Calculated properties

compound & space group & method & result \\
\hline
Fm-3m CaS(100) on F-43m TiCoSb(110), fit 3 & - & r2SCAN+rVV10 with HSE06 band edges & VBO (CaS − TiCoSb) -1.92 eV; CBO (CaS − TiCoSb) 0.0750 eV \\
CaHf$_{2}$O$_{6}$Sr & Imm2 & r²SCAN & E above hull 20 meV/atom; E$_{coh}$ per atom 7.00 eV atom⁻¹; crystal density 7.27 g/cm³; spin-orbit-corrected formation energy per atom -3.630 eV atom⁻¹ \\